DFT results

1. Cd$_4$Nd$_4$Ba$_4$OF (space group I$\bar{4}$, tetragonal): r²SCAN+rVV10 volume of the unit cell 915.0 Å³, number of formula units Z 2, volume per atom 32.68 Å³
2. Y2RuSi (space group Amm2): PBEsol volume of the unit cell 169.5 Å³, number of atoms in the cell 8, volume per atom 21.18 Å³
3. Br₆CsHgU (space group P3̄1c, #163): r²SCAN+U volume of the unit cell 789.7 Å³, number of atoms in the cell 18
4. Sc$_3$AsS$_2$ (space group Immm, orthorhombic): r2SCAN volume of the unit cell (12 atoms) 224.8 Å³
5. SnGe$_2$Te$_3$ (space group I4/mmm, tetragonal): PBEsol volume of the unit cell (Z = 2) 331.2 Å³, volume per atom 27.60 Å³
6. Al$_3$AgAs$_2$Te$_2$ (space group P$\bar{4}$m2, tetragonal): SCAN+rVV10 volume of the unit cell 209.1 Å³, number of atoms in the cell 8, volume per atom 26.14 Å³
7. HfMgRb$_2$O$_4$ (space group P2/c, monoclinic): r2SCAN volume of the unit cell (16 atoms) 233.1 Å³
8. Heusler SnCuRh$_2$ (space group Fm$\bar{3}$m, cubic): r2SCAN volume of the unit cell 233.3 Å³, number of atoms in the cell 16, volume per atom 14.58 Å³
9. NiCo$_2$ (space group C2/m, monoclinic): PBEsol volume of the unit cell (12 atoms) 124.3 Å³
10. ZrBaN$_2$ (space group R$\bar{3}$m, rhombohedral): r2SCAN volume of the unit cell (hexagonal axes, 12 atoms) 191.1 Å³, volume per atom 15.93 Å³
11. AgF (space group P6$_3$/mmc, hexagonal): r2SCAN volume of the unit cell (Z = 2) 56.72 Å³, volume per atom 14.18 Å³
12. GaNb$_2$C MAX phase (space group P6$_3$/mmc, hexagonal): BEEF-vdW volume of the unit cell 117.1 Å³, number of atoms in the cell 8